Computed values

Rh2Se3 in No. 167, non-spin-polarized; r2SCAN+rVV10; formation energy from the elements: -0.5 eV atom⁻¹
Ca3Ga2Si in No. 62; r2SCAN; electric field gradient (EFG) V_zz at silicon nuclei: 1.43 ×10²¹ V/m²; quadrupole asymmetry parameter for silicon: 0.23
Co5In11Ni2 in No. 1, double counting: fixed, bands: pbesol, kelvin: 600; PBEsol+DMFT at 600 K with a fixed double counting, paramagnetic; DMFT spectral gap in the paramagnetic state: 0.0 eV; DMFT mass enhancement: 1.77; linear specific-heat coefficient γ (DMFT, per f.u.): 79.9 mJ/(mol K²); largest PM-state long-lived site magnetic moment along one axis calculated with DMFT: 0.72 Bohr magnetons; largest instantaneous local magnetic moment along one axis from DMFT: 1.52 Bohr magnetons
HoNaSe2 in No. 166, T = 300 K; r2SCAN+rVV10; 50% thermal conductivity accumulation frequency at 100 nm grain size: 71 cm⁻¹; 90% thermal conductivity accumulation frequency at 100 nm grain size: 146 cm⁻¹
barium nitridoborate (Ba3B2N4) in No. 71; r2SCAN shifted to the HSE06 gap; refractive index n along [100] at λ = 589 nm: 2.04; RI at 589 nm (along b): 2.04; refractive index n_c at 589 nm: 2.30
AgMg2AlTe4 in I-42m; HSE06; computed bandgap energy: 2.7 eV
Cs3O6Rb2U in No. 12; r2SCAN; formation energy from the elements: -2.2 eV atom⁻¹
LiTlCuF6 in C2/c; r2SCAN+U; Tl 6s orbital occupancy per atom: 0.6; centroid of the occupied Tl 6s PDOS (E_VBM = 0): -5.96 eV; Tl 6p orbital occupancy per atom: 0.5; centroid of the occupied Tl 6p PDOS (E_VBM = 0): -3.90 eV; Cu 3d orbital occupancy per atom: 9.1; centroid of the occupied Cu 3d PDOS (E_VBM = 0): -2.99 eV
Ca2CoIn8 in No. 123; r2SCAN; mean Bader effective charge Q_B of Ca: 1.28 e; mean Bader effective charge Q_B of Co: -0.46 e; mean Bader effective charge Q_B of In: -0.26 e
beta-WB in Cmcm, at 300 K; r2SCAN (remark: metallic, and in good metals electrons carry most of the heat; the lattice part leaves out scattering by electrons, so may be too high); electronic thermal conductivity κ_e at 300 K estimated using the Wiedemann-Franz law: 56 W m⁻¹ K⁻¹; phonon thermal conductivity (κ_ph): 33 W m⁻¹ K⁻¹; lattice thermal conductivity without isotope scattering: 37 W m⁻¹ K⁻¹; lattice thermal conductivity κ_L for 100 nm grains: 18 W m⁻¹ K⁻¹; lattice thermal diffusivity: 11 mm²/s; C_V per unit volume: 3.01 MJ/(m³ K); mode-heat-capacity-weighted average anharmonic linewidth as a percentage of frequency: 0.92 [experimental value: WB (I41/amd): thermal conductivity 46.89 W/(m K)]
C2H6N6 in No. 14; HSE06; computed bandgap energy: 5.3 eV
Mg2O4Ta in No. 141; r2SCAN (remark: the magnetic order is undecided); net spin moment: 0.0 Bohr magnetons per atom
In2P4SiZn in No. 121; r2SCAN+rVV10; ρ: 4.22 g cm⁻³; cohesive energy E_c: 3.59 eV atom⁻¹
Ti2FeAl in Fm-3m; PBEsol; net spin moment: 0.0 Bohr magnetons per atom
hexagonal zirconium monophosphide in No. 194; r2SCAN; bare intraband plasma frequency ħω_p: 3.25 eV; minimum unscreened plasma energy over polarizations: 2.49 eV; lowest plasmon frequency: 18.91 eV; negative of the ratio of the real to the imaginary part of the permittivity at 633 nm: 0.14; solar absorptance α_s (opaque): 45 %; visible light transmittance of a 10 nm film: 29 %
CaLaPtSi3 in No. 69; r2SCAN; average QTAIM atomic volume of Ca: 13.8 Å^3; average QTAIM atomic volume of La: 21.9 Å^3; average QTAIM atomic volume of Pt: 29.6 Å^3; average QTAIM atomic volume of Si: 21.0 Å^3